Calculated properties

[DFT-LDA] L12 SnPd3: total magnetic moment per formula unit = 0.00 μB
[r2SCAN meta-GGA] Fe2NaO2N (space group P21): total magnetic moment per formula unit = 0.00 μB